First-principles data

We ran PBE on SrPt2 (P6/mmm, #191) and found that its cell volume V is 72.48 Å³ and its number of atoms in the cell is 3. We ran r2SCAN on Pa2Si2O9 (Pmmn, #59) and found that its unit cell volume (Z = 2) is 390.0 Å³ and its volume per atom is 15.00 Å³. When CoAl2 (Fm-3m, #225) is calculated with PET-OMat-S (machine-learned potential), the unit cell volume (Z = 4) is 181.2 Å³. We ran r2SCAN on hexagonal Pd2Ge (P-62m, #189) and found that its unit-cell volume is 135.5 Å³ and its number of formula units Z is 3. We ran r²SCAN+SOC on Zr2Au3 (P4/nmm) and found that its unit cell volume is 191.1 Å³, its number of atoms in the cell is 10 and its volume per atom is 19.11 Å³. We ran optB86b-vdW on W3Ta2 (R-3m, #166) and found that its unit-cell volume (hexagonal axes, Z = 3) is 248.4 Å³ and its volume per atom is 16.56 Å³. We ran r²SCAN+D3(BJ)+SOC on Sc3ZrCu2 (P4/mmm, #123) and found that its cell volume V (Z = 1) is 112.7 Å³. When Cs2RbAu3Bi2 (R-3m, #166) is calculated with r²SCAN+rVV10, the unit cell volume (hexagonal axes, 24 atoms) is 866.2 Å³ and the volume per atom is 36.09 Å³. When Zr2TiFe2Cu (I4/mmm, #139) is calculated with PET-OMat-S (machine-learned potential), the unit cell volume is 372.4 Å³ and the number of formula units Z is 4. When MnCoAl2 (I4/mmm, #139) is calculated with r2SCAN, the conventional cell volume (8 atoms) is 100.2 Å³. When TaSb2 (Immm) is calculated with HSE06, the unit cell volume is 289.2 Å³, the number of atoms in the cell is 12 and the volume per atom is 24.10 Å³. When Ti2W2Co2CuPt (Fmmm, #69) is calculated with HSEsol, the unit cell volume (Z = 4) is 423.8 Å³.